First-principles data

crystal  symmetry  case  functional  result
GeBiSbS4  -  sheet  rev-vdW-DF2  ionisation energy 5.9 eV
BaBi2O6  P-31m  (10-11) surface, 3.7 Å film  PBEsol  surface ionisation energy 6.4 eV
tetragonal ordered Mg₀.₂₅Cd₀.₇₅Te(110) surface  I4̄2m, #121  Cd₂Te₂-terminated, with MgCdTe₂ beneath, from the bulk band edges  HSE06  surface ionisation energy 6.0 eV
tetragonal ordered K₀.₅Na₀.₅AlTe₂(110) surface  P4/mcc, #124  -  r²SCAN+rVV10  surface ionisation energy 3.8 eV
tetragonal Cs₂PdI₂Br₄(101) surface  I4/mmm, #139  terminated by half a plane of I, with Cs beneath, from the bulk band edges  r²SCAN+rVV10  surface ionisation energy 5.7 eV
triclinic hydrazinium nickel sulfate(100) surface  P1̄, #2  terminated by O (out of SO₂), with H, SO (out of SO₂) and O beneath, from the bulk band edges  r²SCAN+U+rVV10  surface ionisation energy 7.9 eV
KAuCl2  P63/mmc  (11-20) surface, 9.9 Å film  MS1  surface ionisation energy 6.1 eV
YIrO4  P21/c  (10-1) surface, ending in half a plane of O over half a plane of O and O, from the bulk band edges  r²SCAN  surface ionisation energy 5.7 eV